{"formula": "CsCl-type HfOs", "case": "n-type conduction", "xc": "r²SCAN + spin-orbit coupling", "remark": "The undoped crystal's own electrons and holes change the coefficient by 10 μV/K or more up to 10²¹ per cm³ at 300 K, up to 10²¹ at 600 K and up to 10²¹ at 900 K, and the second set's often at heavier doping and lower temperature too. Those values, of which some even have their sign reversed, hang on the overlap, and on giving electrons and holes the same relaxation time. HSE06 gives these bands no gap", "Seebeck coefficient (1e+18 cm⁻³ doping, 300 K) [μV/K]": 4, "Seebeck coefficient (1e+19 cm⁻³ doping, 300 K) [μV/K]": 4, "Seebeck coefficient (1e+20 cm⁻³ doping, 300 K) [μV/K]": 5, "Seebeck coefficient (1e+21 cm⁻³ doping, 300 K) [μV/K]": 4}
{"formula": "ZnSc₂Se₄", "sg": "No. 227", "case": "n-type conduction", "xc": "r²SCAN + spin-orbit coupling", "remark": "The undoped crystal's own electrons and holes change the coefficient by 10 μV/K or more up to 10¹⁸ per cm³ at 600 K and up to 10¹⁹ at 900 K, and the second set's often at heavier doping and lower temperature too. Those values hang on the gap, and on giving electrons and holes the same relaxation time. r2SCAN usually makes a gap too narrow. HSE06 gives these bands a gap of 0.85 eV", "Seebeck coefficient (1e+18 cm⁻³ doping, 300 K) [μV/K]": -308, "Seebeck coefficient (1e+19 cm⁻³ doping, 300 K) [μV/K]": -136, "Seebeck coefficient (1e+20 cm⁻³ doping, 300 K) [μV/K]": -41}
{"formula": "alpha-BeI₂", "sg": "No. 72", "case": "n-type conduction", "xc": "r²SCAN + spin-orbit coupling", "Seebeck coefficient (1e+18 cm⁻³ doping, 300 K) [μV/K]": -531, "Seebeck coefficient (1e+19 cm⁻³ doping, 300 K) [μV/K]": -334, "Seebeck coefficient (1e+20 cm⁻³ doping, 300 K) [μV/K]": -146, "Seebeck coefficient (1e+21 cm⁻³ doping, 300 K) [μV/K]": -39}
{"formula": "SrCd₂Sb₂", "sg": "No. 164", "case": "p-type conduction", "xc": "r²SCAN + spin-orbit coupling", "remark": "The undoped crystal's own electrons and holes change the coefficient by 10 μV/K or more up to 10¹⁸ per cm³ at 300 K, up to 10¹⁹ at 600 K and up to 10¹⁹ at 900 K, and the second set's often at heavier doping and lower temperature too. Those values, of which some even have their sign reversed, hang on the gap, and on giving electrons and holes the same relaxation time. r2SCAN usually makes a gap too narrow. HSE06 gives these bands a gap of 0.40 eV", "Seebeck coefficient (1e+18 cm⁻³ doping, 300 K) [μV/K]": 271, "Seebeck coefficient (1e+19 cm⁻³ doping, 300 K) [μV/K]": 154, "Seebeck coefficient (1e+20 cm⁻³ doping, 300 K) [μV/K]": 79}
{"formula": "Ba₆Sc₂W₃O₁₈", "sg": "No. 166", "case": "n-type conduction", "xc": "HSE06 + spin-orbit coupling", "Seebeck coefficient (1e+18 cm⁻³ doping, 300 K) [μV/K]": -712, "Seebeck coefficient (1e+19 cm⁻³ doping, 300 K) [μV/K]": -514, "Seebeck coefficient (1e+20 cm⁻³ doping, 300 K) [μV/K]": -321, "Seebeck coefficient (1e+21 cm⁻³ doping, 300 K) [μV/K]": -133}
{"formula": "Ag₂B₂SeS₃", "sg": "No. 5", "case": "n-type conduction", "xc": "HSE06 + spin-orbit coupling", "Seebeck coefficient (1e+18 cm⁻³ doping, 300 K) [μV/K]": -364, "Seebeck coefficient (1e+19 cm⁻³ doping, 300 K) [μV/K]": -178, "Seebeck coefficient (1e+20 cm⁻³ doping, 300 K) [μV/K]": -53}
{"formula": "Ba₂LaSbO₆", "sg": "No. 148", "case": "n-type conduction", "xc": "r²SCAN + spin-orbit coupling", "Seebeck coefficient (1e+18 cm⁻³ doping, 300 K) [μV/K]": -553, "Seebeck coefficient (1e+19 cm⁻³ doping, 300 K) [μV/K]": -357, "Seebeck coefficient (1e+20 cm⁻³ doping, 300 K) [μV/K]": -174, "Seebeck coefficient (1e+21 cm⁻³ doping, 300 K) [μV/K]": -53}
{"formula": "Ag₂MgGaF₇ weberite", "case": "n-type conduction", "xc": "HSE06 + spin-orbit coupling", "Seebeck coefficient (1e+18 cm⁻³ doping, 300 K) [μV/K]": -415, "Seebeck coefficient (1e+19 cm⁻³ doping, 300 K) [μV/K]": -224, "Seebeck coefficient (1e+20 cm⁻³ doping, 300 K) [μV/K]": -74}